Calculated properties

Calculations on CaSc$_3$Zr$_2$N$_6$ [C2/m] with DFT (r2SCAN) yield an imaginary dielectric function ε$_2$ (interband only) at 3 eV of 5.6 and an imaginary dielectric function ε$_2$ (interband only) at 5 eV of 6.0.

Calculations on scandium thiophosphate [P$\bar{1}$] (at 300 K) with r2SCAN+rVV10 yield a κ$_{lat}$ (a axis) of 5.5 W/m-K, a b-axis lattice thermal conductivity of 3.6 W/m-K and a c-axis lattice thermal conductivity of 1.2 W/m-K.

Calculations on the 121Sb Mössbauer spectrum of V4SnC2Sb [P-6m2] with DFT (r2SCAN) yield a δ$_{IS}$ (Sb, rel. to InSb) of -0.06 mm/s, a signed quadrupole coupling constant (QCC) of Sb of 11.26 mm/s, an antimony electric field gradient (V$_{zz}$) of -25.7 ×10²¹ V/m² and an asymmetry parameter of the electric field gradient at Sb of 0.00.

Calculations on Zn2InCr3S8 [R-3m] with DFT (r2SCAN) yield an absolute value of the nuclear quadrupole coupling constant of indium of 30.0 MHz, a highest zero-field quadrupole resonance frequency of the In nuclei of 5.00 MHz, a chromium electric field gradient (V$_{zz}$) of 1.41 ×10²¹ V/m², an asymmetry parameter of the electric field gradient at Cr of 0.21, an absolute value of the nuclear quadrupole coupling constant of chromium of 5.10 MHz and a highest zero-field quadrupole resonance frequency of the Cr nuclei of 2.57 MHz.

Calculations on Sc$_4$O$_2$SbTe [P$\bar{6}$m2] with vdW-DF2 yield a cell volume per atom of 18.5 A^3/atom.

Calculations on ScPdSn4 [I4/mcm] with DFT (r2SCAN) yield a ħω_p of 3.70 eV, a v$_F$,rms of 5.57 ×10⁵ m/s, a ρ$_{0λ}$ product of 21.9 ×10⁻¹⁶ Ω m², a smallest principal plasma frequency of 3.62 eV, a max. plasma freq. of 3.84 eV and a product of bulk resistivity and mean free path (ρ$_{0λ}$) along the optimal axis of 21.7 ×10⁻¹⁶ Ω m².

Calculations on ordered Rb$_{0.75}$Li$_{0.25}$F [R$\bar{3}$c] with DFT (r2SCAN) yield a modulus of rigidity (G) of 15 GPa and a Young modulus of 39 GPa.

Calculations on Sc$_3$RhZn$_2$ [Cmmm] with DFT (r2SCAN) yield a ħω_p of 4.31 eV, a v$_F$,rms of 4.72 ×10⁵ m/s, a ρ$_{0λ}$ product of 13.1 ×10⁻¹⁶ Ω m², a smallest principal plasma frequency of 3.39 eV, a max. plasma freq. of 5.24 eV and a product of bulk resistivity and mean free path (ρ$_{0λ}$) along the optimal axis of 9.25 ×10⁻¹⁶ Ω m².

Calculations on Bi$_3$Al$_5$O$_{12}$ [Ia$\bar{3}$d] with DFT (r2SCAN) yield a per-atom electron population of the occupied Bi(6s) states of 1.8, a mean energy of the filled bismuth 6s states measured from the valence band edge of -8.11 eV, a per-atom electron population of the occupied Bi(6p) states of 1.3, a mean energy of the filled bismuth 6p states measured from the valence band edge of -4.20 eV, a per-atom electron population of the occupied Al(3p) states of 0.7 and a mean energy of the filled aluminum 3p states measured from the valence band edge of -4.48 eV.

With hybrid DFT (HSE06), we obtain for delta-Pd$_2$Al$_3$ a cell volume per atom of 15.9 A^3/atom.

With DFT (r2SCAN), we obtain for NiAu$_3$ [P4/mmm] a mass per unit volume of 17.16 g/cm³, an E$_{hull}$ (compound itself excluded from the hull) of 54 meV/atom, a cohesive energy per atom of 3.68 eV/atom and a N(E$_F$) of 0.20 per eV per atom.

Calculations on MnRh$_4$Al$_3$ [Pmmm] with DFT (r2SCAN) yield a per-atom electron population of the occupied Mn(3d) states of 5.5, a centroid of the occupied Mn 3d PDOS (E$_F$ = 0) of -2.93 eV, a per-atom electron population of the occupied Rh(4d) states of 8.5, a centroid of the occupied Rh 4d PDOS (E$_F$ = 0) of -3.07 eV, a per-atom electron population of the occupied Al(3p) states of 2.1 and a centroid of the occupied Al 3p PDOS (E$_F$ = 0) of -4.30 eV.

Calculations on Cs$_3$Y$_2$NpS$_6$ [C2/m] with r2SCAN+rVV10 yield a conduction-band effective mass along b of 0.45 mₑ, an effective mass of electrons along the crystallographic a axis of 0.45 mₑ and an effective mass of electrons along the ab-plane normal of 0.60 mₑ.

With r2SCAN+U, we obtain for the (11$\bar{1}$) nickel metavanadate surface [C2/c] (outermost layer O, subsurface V) an outward relaxation of surface O atoms relative to the slab center of 1.14 angstrom.

Calculations on the 99Ru Mössbauer spectrum of RaLaMgRuO$_6$ [I$\bar{4}$] with DFT (r2SCAN) yield a Ru isomer shift relative to Ru metal of 0.03 mm/s, a signed quadrupole coupling constant (QCC) of Ru of -0.06 mm/s, a ruthenium electric field gradient (V$_{zz}$) of -0.77 ×10²¹ V/m² and an asymmetry parameter of the electric field gradient at Ru of 0.12.

Calculations on substitutional C on the Si site in α-quartz silicon dioxide [P3$_2$21] with hybrid DFT (HSE06) yield an emission FWHM at 300 K for electron capture in charge state +1 of 1.12 eV.

With r2SCAN+rVV10, we obtain for C10H11N3O [Cc] a Pugh's ratio B/G of 2.04, a speed of longitudinal sound waves of 3.98 km/s, a sound velocity v$_T$ (shear mode) of 2.17 km/s, a mean acoustic wave velocity of 2.42 km/s, a Debye temperature (Θ$_D$) of 342 K and a κ$_{min}$ of 1.0 W/m-K.

Calculations on CaTaN2 [Fd-3m] with Eliashberg theory (on r2SCAN's linear response, with PBEsol's spin-orbit correction) yield a Sommerfeld coefficient γ (r2SCAN, SOC-corrected where applicable) of 3.25 mJ/(mol K²), a superconducting transition temperature from anisotropic Eliashberg theory in r2SCAN, including any correction for spin-orbit coupling of 3.9 K, an electron-phonon mass enhancement parameter λ of 0.57, an isotropic Eliashberg T$_c$ of 3.5 K, a relative width of the superconducting gap distribution on the Fermi surface in r2SCAN, with any spin-orbit coupling correction of 62 % and a clean-limit λ$_L$ (r2SCAN, SOC-corrected where applicable) of 60 nm.

With an optimally tuned hybrid (PBE-based), we obtain for LiTiPtGa [F-43m] a tuned fraction of short-range exact exchange of 11.3 % and a quadratic spread of the Wannier function used to tune the functional of 6.11 Å².

With DFT (r2SCAN), we obtain for iridium sesquisulfide [R$\bar{3}$c] (at 300 K) a κ$_{lat}$ (a axis) of 32 W/m-K, a b-axis lattice thermal conductivity of 32 W/m-K and a c-axis lattice thermal conductivity of 33 W/m-K.

Calculations on C$_4$H$_{10}$Cu$_2$I$_2$N$_2$ [C2/c] with r2SCAN+rVV10 yield a per-atom electron population of the occupied N(2p) states of 3.6, a mean energy of the filled nitrogen 2p states measured from the valence band edge of -6.31 eV, a per-atom electron population of the occupied H(1s) states of 0.6, a mean energy of the filled hydrogen 1s states measured from the valence band edge of -6.56 eV, a per-atom electron population of the occupied Cu(3d) states of 9.8 and a mean energy of the filled copper 3d states measured from the valence band edge of -1.41 eV.

With DFT (r2SCAN), we obtain for CaSc4O6 [C2/m] a cell volume per atom of 12.1 A^3/atom.

Calculations on Ta4N3 [I4/mmm] (+0.8% uniaxial strain along [001]) with DFT (r2SCAN) yield a cell volume per atom of 11.8 A^3/atom.

With DFT (r2SCAN), we obtain for HfCrMn [Imma] a modulus of rigidity (G) of 80.3 GPa, a Young modulus of 188 GPa, a Poisson's ratio of 0.17, a mass per unit volume of 9.96 g/cm³, a bulk modulus (K) of 95.1 GPa and an A$_U$ of 0.26.